Calculations on the calcium strontium zirconium oxide Ca2SrZr3O9 (P4/mmm) with SevenNet-l3i5 (machine-learned potential) yield a cell volume of 218.2 Å³ and a number of atoms in the cell of 15.

With DFT (r2SCAN), we obtain for intermetallic AuAl (P2_13) a cell volume (8 atoms) of 132.3 Å³.

Calculations on intermetallic W2IrCu (Pmm2) with DFT-PBE yield a cell volume (4 atoms) of 58.27 Å³ and a volume per atom of 14.57 Å³.

Calculations on intermetallic CaAuAl (Pnma) with r²SCAN+rVV10 yield a cell volume (12 atoms) of 252.0 Å³.

Calculations on chalcopyrite silver selenogallate with HSEsol yield a cell volume (Z = 4) of 386.4 Å³.

With DFT-PBEsol, we obtain for silicon(IV) selenide (I-42d) a cell volume of 305.9 Å³ and a number of formula units Z of 4.

With DFT (r2SCAN), we obtain for Th2Ni2In (Cmmm) a cell volume (Z = 2) of 220.6 Å³.

With PET-OMAD-S (machine-learned potential), we obtain for rutile magnesium difluoride (P4_2/mnm) a cell volume of 65.91 Å³ and a number of formula units Z of 2.